* MgAu2Sn (Pm): DFT (r2SCAN) theoretical bandgap 0.0 eV
* Cu2 F1 O2 (#139): hybrid DFT (HSE06) largest sphere-integrated Cu moment magnitude 0.91 μ_B, largest sphere-integrated F moment magnitude 0.20 μ_B
* wurtzite-derived Mg2PN3: DFT (r2SCAN) peak center of the strongest Raman line 1002 1/cm, area fraction of the most intense Raman line in per cent 42, scattering efficiency of the most intense Raman band 43 ×10⁻⁹ per cm per sr, sum of the scattering efficiencies of all Raman lines 100 ×10⁻⁹ per cm per sr, average high-frequency dielectric constant ε∞ 3.97
* tetragonal perovskite strontium tin oxide, Sr 3d core level, reference: strontium, in space group 225: DFT (r2SCAN) binding energy relative to the valence band maximum 131.30 eV, core-level binding energy shift -2.90 eV, initial-state contribution to the binding energy shift -4.66 eV, screening contribution to ΔEB 1.75 eV
* Cs1 F6 Mn1 Zn1 (#74): r²SCAN+U electron m* (∥ c) 3.2 m_e, conduction-band effective mass along a 9.6 m_e
* Mg1 Nb4 O10 (#1): DFT (r2SCAN) heat of formation -2.8 eV per atom
* Cu1 Ga1 Ni1 Sc1 (#216): DFT (r2SCAN) B0 131 GPa
* C4H20N4O6P2Zn (P21/c): r²SCAN + SOC spin splitting ΔEVB 0.00 meV, valence-band spin-splitting strength αv 0.00 eV Å, spin splitting of the conduction band 0.00 meV, conduction-band spin-splitting coefficient α 0.00 eV Å
* Ba1 Cu1 Mg4 (#51): DFT (r2SCAN) nearest-neighbour bond length d(Mg–Cu) 2.65 Å, nearest-neighbour bond length d(Ba–Cu) 3.40 Å
* Ca4P2O (I4/mmm): hybrid DFT (HSE06) theoretical bandgap 2.0 eV
* C6H10 (#2): r²SCAN+rVV10 shifted to the HSE06 gap n(589 nm) nearly ⊥ ab 1.60, index of refraction at 49° to the b-axis for a wavelength of 589 nm 1.64, index of refraction at 20° to the a-axis for a wavelength of 589 nm 1.79
* Cd2 Mg2 Se1 Te3 (#5): r²SCAN+rVV10 and r²SCAN (remark: signs depend on the cell's orientation) piezoelectric polarisation per unit strain, e34 0.13 C/m², piezoelectric polarisation per unit strain, e36 0.09 C/m²
* Ba1 Cu1 P2 (#10): DFT (r2SCAN) volume per atom 24 Å³/atom
* Al5 Ru1 U1 (#123): MACE-MPA-0 (machine-learned potential) (remark: not the ground state) B0 107 GPa
* B1 Ga2 La1 Ru2 (#123): PBEsol+DMFT largest lasting magnetic moment of any d shell in the paramagnetic regime 0.065 μ_B, maximum short-time (τ = 0) d-shell moment 1.477 μ_B, effective mass enhancement 1.081
* GdTa7O19 (P-6c2): hybrid DFT (HSE06) theoretical bandgap 4.8 eV
* Rb2AsF5 (Cmcm): r²SCAN shifted to the HSE06 gap zero-frequency electronic refractive index 1.54, electronic dielectric constant 2.37, index of refraction at 589 nm 1.55, optical birefringence (λ → ∞) 0.068, birefringence at a wavelength of 589 nm 0.072, reciprocal dispersive power 55
* CsW3Br3Cl4 (P-31c): r²SCAN+U+rVV10 (remark: without LO-TO splitting) ω_max(Γ) 327 1/cm
* Pd13Te3 (Fd-3m): DFT (r2SCAN) root-mean-square displacement of Pd along one axis at 0 K 0.042 Å, root-mean-square displacement of Te along one axis at 0 K 0.040 Å
* Nb1 Ta2 V3 (#166): DFT (r2SCAN) volume per atom 16 Å³/atom
* tribarium diarsenate (Ba3(AsO4)2) (#166): r²SCAN, quasi-harmonic to first order mean linear thermal expansion coefficient at 300 K from r2SCAN 15.3 ppm/°C, linear thermal expansivity α averaged from 300 K to 1000 K using the r2SCAN meta-GGA 16.3 ppm/°C, mode-averaged Grüneisen parameter at 300 K calculated with the r²SCAN functional 1.68, r2SCAN thermal pressure coefficient at 300 K 3.44 MPa/K
* HfTiMoRh (F-43m): DFT (r2SCAN) ε2^inter(0.5 eV) 66, ε2^inter(0.75 eV) 37, ε2^inter(1 eV) 28, ε2^inter(1.25 eV) 31, ε2^inter(1.5 eV) 36, ε2^inter(2 eV) 24
* Ag3 Cu1 S2 (#88): r²SCAN + SOC (remark: The undoped crystal's own electrons and holes change the coefficient by 10 μV/K or more up to 10¹⁸ per cm³ at 900 K, and the second set's often at heavier doping and lower temperature too. Those values hang on the gap, and on giving electrons and holes the same relaxation time. r2SCAN usually makes a gap too narrow. HSE06 gives these bands a gap of 1.94 eV) Seebeck coefficient at zero doping and T = 900 K -532 μV K⁻¹
* Ba1 Sn3 Te4 (#65): r²SCAN+rVV10 shifted to the HSE06 gap index of refraction along a at a wavelength of 589 nm 4.94, b-axis refractive index at 589 nm 4.40, nc(589 nm) 5.24
* Nb1 Sn2 (#180): DFT (r2SCAN) niobium electric field gradient (Vzz) -2.04 ×10²¹ V/m², ηQ(Nb) 0.26, size of the Nb NMR quadrupolar coupling CQ 15.8 MHz, highest pure quadrupole resonance frequency of niobium 2.62 MHz, tin electric field gradient (Vzz) -11.1 ×10²¹ V/m², ηQ(Sn) 0.69
* Y3Ir2 (R-3): DFT (r2SCAN) ρλ along the worst axis 47.0 ×10⁻¹⁶ Ω m²
* Ge2 Mo1 Nb1 (#156): HSE12s theoretical bandgap 0.0 eV
* Ac2 Bi4 La1 Th1 (#10): r²SCAN+rVV10 volume per atom 37 Å³/atom
* K2CuMgCl5 (Cmc21): r²SCAN+rVV10 heat of formation -1.9 eV per atom
* N4 Ta2 Y1 (#62): DFT (r2SCAN) B0 244 GPa
* diiridium trisulfide (Ir2S3) (#60), H_i: r²SCAN with HSE06 band edges (remark: further charges may be stable) (+1/0) CTL above the VBM 1.55 eV, (+1/0) CTL below the CBM 0.23 eV
* TlTm(SO4)2 (C2/m): DFT (r2SCAN) nearest-neighbour bond length d(S–O) 1.45 Å, nearest-neighbour bond length d(Tm–O) 2.16 Å, nearest-neighbour bond length d(Tl–O) 3.03 Å